Simulation summary

GaAlS2Se (Cm) was studied in DFT-HSE06, where its cell volume V equals 234.0 Å³ and its number of atoms in the cell equals 10.